Calculated properties

According to r2SCAN+rVV10 with HSE06 band edges, PdCoO₂(0001) on top of Si(100), lattice match 3 (remark: this method failed a lab check: a barrier's change between two metals on one substrate) has an n-type Schottky barrier of 0.638 eV and a p-type Schottky barrier of 0.478 eV.

According to DFT (r2SCAN), phosphorus substituting for nitrogen at the Pt(001)/GaN(0001) interface (sheet concentration of 1.42×10¹⁴ atoms/cm²) (remark: the cell has a built-in field; a lone dopant may differ; an idealized interface; this method failed its lab check on Si and Ge) has an electron injection barrier at the contact of 0.52 eV and a SBH for holes of 1.83 eV.

At the r2SCAN with HSE06 band edges level, BeAu on O-terminated diamond(001) (remark: this method failed its lab check) shows an n-type Schottky barrier of 3.13 eV and a p-type Schottky barrier of 2.17 eV.

At the r2SCAN+rVV10 with HSE06 band edges level, I4/mcm W2B(211) on I-42d CuAlTe2(110) (remark: this method failed a lab check: a barrier's change between two metals on one substrate) shows an n-type Schottky barrier of 1.16 eV and a p-type Schottky barrier of 0.953 eV.

According to r2SCAN+rVV10 with HSE06 band edges, I4/mcm Mo5Si3(100) on F-43m SiC(100) (remark: this method failed a lab check: a barrier's change between two metals on one substrate) has an n-type Schottky barrier of 0.46 eV and a p-type Schottky barrier of 1.76 eV.

According to r2SCAN+rVV10 with HSE06 band edges, Sb(0001) on top of Ta₃N₅(110) (remark: this method failed a lab check: a barrier's change between two metals on one substrate) has an n-type Schottky barrier of 0.66 eV and a p-type Schottky barrier of 1.57 eV.

At the r2SCAN+rVV10 with HSE06 band edges level, Zr₂InN(0001) on top of SrWO₄(101) (remark: this method failed a lab check: a barrier's change between two metals on one substrate) shows an n-type Schottky barrier of 1.52 eV and a p-type Schottky barrier of 4.43 eV.

At the r2SCAN+rVV10 with HSE06 band edges level, Ti(101̄0) on top of In₂Ge₂O₇(110) (remark: this method failed a lab check: a barrier's change between two metals on one substrate) shows an n-type Schottky barrier of -0.244 eV and a p-type Schottky barrier of 4.12 eV.

According to r2SCAN+rVV10 with HSE06 band edges, PdSb₂(100) on top of LuNiSb(110) (remark: this method failed a lab check: a barrier's change between two metals on one substrate) has an n-type Schottky barrier of 0.355 eV and a p-type Schottky barrier of -0.0112 eV.

At the r2SCAN+rVV10 with HSE06 band edges level, CoS₂(100) on top of Cs₂Se₃(010) (remark: this method failed a lab check: a barrier's change between two metals on one substrate) shows an n-type Schottky barrier of 1.06 eV and a p-type Schottky barrier of 0.58 eV.

According to r2SCAN+rVV10 with HSE06 band edges, ML GeS/ZrC(100) (remark: the sheet didn't stay whole; this method failed a lab check: a barrier's change between two contacts, against spectra) has an n-type Schottky barrier of 1.32 eV and a p-type Schottky barrier of 1.07 eV.

According to r2SCAN+rVV10 with HSE06 band edges, TaSi₂(0001) on top of Li₂Se(111) (remark: this method failed a lab check: a barrier's change between two metals on one substrate) has an n-type Schottky barrier of 1.34 eV and a p-type Schottky barrier of 2.33 eV.

At the r2SCAN with HSE06 band edges level, an In contact to AlGaSb₂(001) (remark: this method failed a lab check: a barrier's change between two contacts on one III–V crystal; this method failed a lab check: a barrier's change between two nitrides or other such compounds on Si or Ge) shows an n-type Schottky barrier of 0.639 eV and a p-type Schottky barrier of 0.209 eV.